## CrB3 [R-3m]
optB88-vdW results
unit-cell volume (hexagonal axes, Z = 6): 191.8 Å³

## Pb3Sn2SeTe4 [#139]
MACE-MPA-0 (machine-learned potential) results
unit-cell volume (20 atoms): 666.8 Å³

## InTaO3 [#148]
hybrid DFT (HSE06) results
unit-cell volume (hexagonal axes): 564.6 Å³
number of atoms in the cell: 30

## Sc4Zr2Ti3Al19 [#47]
DFT (r2SCAN) results
unit-cell volume (28 atoms): 477.1 Å³
volume per atom: 17.04 Å³